Task: estimate the r²SCAN result for Mg3Sb (Pm-3m).
Answer: hull distance 135 meV atom⁻¹, cohesive energy per atom 2.11 eV/atom, density of states at the Fermi energy 0.37 per eV per atom, bare electronic specific heat coefficient γ 3.52 mJ/(mol K²), mass per unit volume 3.61 g/cm³ and SOC-corrected formation energy -0.187 eV/atom

Task: estimate the r²SCAN result for Sc3PdGa (Cmcm).
Answer: hull distance 86 meV atom⁻¹, cohesive energy per atom 4.42 eV/atom, density of states at the Fermi energy 0.54 per eV per atom, bare electronic specific heat coefficient γ 6.40 mJ/(mol K²) and mass per unit volume 5.25 g/cm³

Q: What does r2SCAN+U give for MnTiTeO6 (P-31c)?
A: The S_vib(50 K) is 9.0 J/(mol K), the S_vib(100 K) is 36.0 J/(mol K), the S_vib(200 K) is 99.9 J/(mol K), the S_vib(298 K) is 158.4 J/(mol K), the S_vib(600 K) is 289.8 J/(mol K) and the S_vib(1000 K) is 398.7 J/(mol K).

Q: What does r²SCAN give for KRh4S8 (C2/m)?
A: The hull distance is 0.0 meV atom⁻¹, the cohesive energy per atom is 4.26 eV/atom, the density of states at the Fermi energy is 0.50 per eV per atom, the bare electronic specific heat coefficient γ is 15.3 mJ/(mol K²) and the mass per unit volume is 4.96 g/cm³.

Q: What does r2SCAN+U give for CoCrSbO6 (P42nm)?
A: The S_vib(50 K) is 3.6 J/(mol K), the S_vib(100 K) is 20.7 J/(mol K), the S_vib(200 K) is 74.7 J/(mol K), the S_vib(298 K) is 129.6 J/(mol K), the S_vib(600 K) is 257.4 J/(mol K) and the S_vib(1000 K) is 365.4 J/(mol K).

Task: estimate the r²SCAN result for Ga2Se2S (Cc).
Answer: isochoric heat capacity C_V at T = 50 K 38.5 J/(mol K), isochoric heat capacity C_V at T = 100 K 75.5 J/(mol K), isochoric heat capacity C_V at T = 200 K 106.0 J/(mol K), isochoric heat capacity C_V at T = 298 K 115.5 J/(mol K), isochoric heat capacity C_V at T = 600 K 122.0 J/(mol K) and isochoric heat capacity C_V at T = 1000 K 124.0 J/(mol K)

Q: What does PBEsol+DMFT give for TiTaC (P21/m)?
A: The Sommerfeld constant is 6.306 mJ/(mol K²).

Task: estimate the PBEsol+DMFT result for Co2AlGe2 (P-3m1).
Answer: Sommerfeld constant 4.780 mJ/(mol K²)

Task: estimate the PBEsol+DMFT result for LaNi2Ge (R-3m).
Answer: Sommerfeld constant 7.724 mJ/(mol K²)

Q: What does r²SCAN give for V6IrAl (Pm-3)?
A: The hull distance is 30 meV atom⁻¹, the cohesive energy per atom is 5.23 eV/atom, the density of states at the Fermi energy is 0.86 per eV per atom, the bare electronic specific heat coefficient γ is 16.24 mJ/(mol K²), the mass per unit volume is 8.08 g/cm³ and the SOC-corrected formation energy is -0.396 eV/atom.

Task: estimate the r²SCAN result for Ba3Pd20O40 (Cm).
Answer: hull distance 1 meV atom⁻¹, cohesive energy per atom 3.98 eV/atom, density of states at the Fermi energy 0.29 per eV per atom, bare electronic specific heat coefficient γ 42.2 mJ/(mol K²) and mass per unit volume 6.76 g/cm³

Task: estimate the r²SCAN result for Ca2Zr7O16 (R-3).
Answer: 300 K volume 12.55 A^3/atom, density at 300 K 5.16 g/cm³, B_static 185 GPa, volumetric elastic modulus at 0 K 180 GPa, volumetric elastic modulus at 300 K 177 GPa and heat capacity C_p at 300 K 490 J/(mol K)

Q: What does PBEsol+DMFT give for Nb12MoW3 (I4/mmm)?
A: The Sommerfeld constant is 45.18 mJ/(mol K²).

Q: What does r2SCAN+rVV10 give for Nb2NiSe2S4 (C2/m)?
A: The hull distance is 30 meV atom⁻¹, the cohesive energy per atom is 4.93 eV/atom, the density of states at the Fermi energy is 0.17 per eV per atom, the bare electronic specific heat coefficient γ is 3.69 mJ/(mol K²) and the mass per unit volume is 4.95 g/cm³.

Task: estimate the r²SCAN result for Ti2VPd9 (P4/mmm).
Answer: hull distance 0.0 meV atom⁻¹, cohesive energy per atom 4.78 eV/atom, density of states at the Fermi energy 0.26 per eV per atom, bare electronic specific heat coefficient γ 7.4 mJ/(mol K²) and mass per unit volume 10.37 g/cm³

Task: estimate the PBEsol+DMFT result for B19 TiPt (Pmma) (+3.38% shear strain between [100] and [010]).
Answer: Sommerfeld constant 5.750 mJ/(mol K²)

Q: What does r²SCAN give for Sr2PtAuIn4 (Amm2)?
A: The hull distance is 7 meV atom⁻¹, the cohesive energy per atom is 3.50 eV/atom, the density of states at the Fermi energy is 0.40 per eV per atom, the bare electronic specific heat coefficient γ is 7.52 mJ/(mol K²), the mass per unit volume is 8.47 g/cm³ and the SOC-corrected formation energy is -0.715 eV/atom.

Q: What does r²SCAN give for Mo0.46Ni0.27W0.27 metallic glass (remark: a learned potential made the glass)?
A: The DOS at E_F is 0.83 per eV per atom and the bare Sommerfeld coefficient is 2.4 ×10⁻⁴ k_B/K per atom.

Q: What does r²SCAN give for Fe6AlSi (P4/mmm)?
A: The hull distance is 22 meV atom⁻¹, the cohesive energy per atom is 4.71 eV/atom, the density of states at the Fermi energy is 0.62 per eV per atom, the bare electronic specific heat coefficient γ is 11.68 mJ/(mol K²) and the mass per unit volume is 6.90 g/cm³.

Task: estimate the r²SCAN result for LaAu3Ge2 (C2/m).
Answer: hull distance 15 meV atom⁻¹, cohesive energy per atom 4.19 eV/atom, density of states at the Fermi energy 0.28 per eV per atom, bare electronic specific heat coefficient γ 3.96 mJ/(mol K²), mass per unit volume 11.65 g/cm³ and SOC-corrected formation energy -0.545 eV/atom

Task: estimate the r²SCAN result for HfNbSb (Pnma).
Answer: hull distance 0.0 meV atom⁻¹, cohesive energy per atom 5.60 eV/atom, density of states at the Fermi energy 0.45 per eV per atom, bare electronic specific heat coefficient γ 3.18 mJ/(mol K²), mass per unit volume 10.59 g/cm³ and SOC-corrected formation energy -0.488 eV/atom

Task: estimate the r²SCAN result for Cr3Fe (Cmmm).
Answer: hull distance 175 meV atom⁻¹, cohesive energy per atom 3.61 eV/atom, density of states at the Fermi energy 0.28 per eV per atom, bare electronic specific heat coefficient γ 2.68 mJ/(mol K²) and mass per unit volume 6.80 g/cm³

Q: What does r2SCAN+rVV10 give for AgSnTe3 (C2/m)?
A: The hull distance is 93 meV atom⁻¹, the cohesive energy per atom is 2.90 eV/atom, the density of states at the Fermi energy is 0.16 per eV per atom, the bare electronic specific heat coefficient γ is 1.85 mJ/(mol K²), the mass per unit volume is 6.39 g/cm³ and the SOC-corrected formation energy is -0.072 eV/atom.

Task: estimate the r2SCAN+rVV10 result for Y3InSe2 (Immm).
Answer: hull distance 12 meV atom⁻¹, cohesive energy per atom 5.09 eV/atom, density of states at the Fermi energy 0.20 per eV per atom, bare electronic specific heat coefficient γ 2.82 mJ/(mol K²) and mass per unit volume 5.82 g/cm³